Computed values

AlPt₂Zn (P4/mmm) by r2SCAN -> 450 nm reflectance 44 %, 550 nm reflectance 47 %, 633 nm reflectance 58 %, 650 nm reflectance 59 %
Hf4AuCu2Ga (R-3m) by MACE-MPA-0 (machine-learned potential) -> lowest q = 0 optical phonon frequency ν_opt (minus sign if imaginary) 48.75 cm-1
N₂W (P6̄m2) by r2SCAN -> lowest q = 0 optical phonon frequency ν_opt (minus sign if imaginary) 564.8 cm-1, average ε∞ 13.24, zero-frequency electronic refractive index (directional average) 3.639
Heusler Fe2TiSn (Fm-3m), Fe and Ti on each other's sites, charge: 0 by r2SCAN -> energy required to interchange two atoms on nearby lattice sites 0.89 eV
CaNiO₂ (P4/mmm) by r2SCAN+SOC -> density of states N(E) averaged over approximately EF ± 0.2 eV 0.477 states/eV per atom, maximum spin magnetic moment on a single atom 0.550 μ_B, maximum on-site orbital magnetic moment (absolute value) 0.055 μ_B
IrO₆Sr₂Ta (C2/m), CB electrons by r2SCAN + spin-orbit coupling -> thermopower S with 1e+18 carriers/cm³ at 600 K -677 μV/K, thermopower S with 1e+19 carriers/cm³ at 600 K -479 μV/K, thermopower S with 1e+20 carriers/cm³ at 600 K -283 μV/K, thermopower S with 1e+21 carriers/cm³ at 600 K -104 μV/K
Co(0001)/brookite-type TiO₂(001) stack by r2SCAN+rVV10 (remark: this method failed a lab check: a work of adhesion's change between two substrates) -> separation work 1.37 J m⁻², adhesion energy Wad (capped at twice the metal's surface energy) 1.37 J m⁻², Young–Dupré contact angle 118 °
AcOSbSe₂ (P4/nmm) by r2SCAN+rVV10 -> calculated electronic band gap 0.1 eV
CaCu5-type Cu₅Sr by r2SCAN -> elastic tensor component C11 122 GPa, elastic tensor component C12 67.1 GPa, elastic tensor component C13 74.1 GPa, elastic tensor component C33 167 GPa, elastic tensor component C44 40.0 GPa
zinc-blende GaP by HSE06+D3 -> calculated electronic band gap 2.2 eV; vs measured: band gap 2.26 eV (approximate)
Ga₄HgP₄Se (R3m), holes by HSE06 + spin-orbit coupling -> (S²σ/τ)_max at T = 300 K 2.8 ×10¹⁰ W/(m K² s), (S²σ/τ)_max at T = 600 K 8.7 ×10¹⁰ W/(m K² s), (S²σ/τ)_max at T = 900 K 16 ×10¹⁰ W/(m K² s)
C₁₇H₁₅AsO₄ (P1) by HSE06+D3(BJ) -> calculated electronic band gap 4.0 eV
BH₃Mg₃O₆ (P6₃/m) by GW (G0W0 from r2SCAN) -> calculated electronic band gap 7.1 eV
Ag₆Au₅Pd (C2/m) by r2SCAN -> real part of the dielectric function at 633 nm -10, dielectric loss factor ε″ at 633 nm wavelength 6.6
As₂MnPd₇Sb₂ (I4/mmm) by r2SCAN -> electron occupation of the 3d subshell per manganese atom 5.4, centre of gravity of the occupied Mn 3d states with respect to the Fermi energy -2.97 eV, electron occupation of the 4d subshell per palladium atom 9.3, centre of gravity of the occupied Pd 4d states with respect to the Fermi energy -3.28 eV, electron occupation of the 5s subshell per antimony atom 1.7, centre of gravity of the occupied Sb 5s states with respect to the Fermi energy -9.24 eV
Al₂BiS₄ (P4/nnc) by r2SCAN -> optical dielectric constant 5.72, ionic dielectric constant 7.39, n 2.39, birefringence δ 0.131, optical reflectivity at photon energies below Eg 0.168, electronic polarizability volume 25.3 Å³ per formula unit
BaNPd (P4₂/mmc) by r2SCAN -> ρλ product along the least favorable axis 276 ×10⁻¹⁶ Ω m²
Cc Cu2SnS3(010) on F-43m AlP(110) by r2SCAN+rVV10 -> ideal work of separation (W_sep) 1.92 J m⁻², shortest interatomic distance across the interface 2.25 angstrom, interface dipole potential step ΔV 0.326 eV
(111̄)-oriented C₃₀H₂₆Cu₃N₄O₁₀ surface (P1̄), terminated by H (out of C₂H₂) over COH₃ (out of C₂O₃H₄), H, CO₂H (out of C₂O₃H₄), 2 C, O, CuH, H, C₂H (out of C₂H₂) and C₃NH, from the bulk band edges by HSE06 -> surface electron affinity 3.1 eV
Pt(111) on top of NbO₂(101) by r2SCAN+rVV10 -> shortest interatomic distance across the interface 2.06 angstrom, interface dipole potential step ΔV 2.28 eV
PtAu (P-3m1), neutral Au vacancy, Au-rich by r2SCAN -> energy of formation 0.5 eV
Sc2TaRu3Si3 (Amm2) by PET-MAD-S 1.6 (machine-learned potential) -> Hill-averaged shear modulus GH 105.6 GPa, Young's modulus (Voigt–Reuss–Hill average) 263.0 GPa, Hill-averaged Poisson ratio 0.245, polycrystalline longitudinal elastic wave velocity vl 6.231 km s⁻¹, S-wave velocity of the polycrystalline material 3.619 km s⁻¹, θD^el 484.0 K
Rh₃S₂SnTl (R3̄m) by r2SCAN -> hole effective mass in the ab plane 0.22 m_0, mh* along c 0.45 m_0
BiSb2Te4 (R-3m) by r2SCAN+rVV10 -> real part of the dielectric function at 633 nm -25, dielectric loss factor ε″ at 633 nm wavelength 43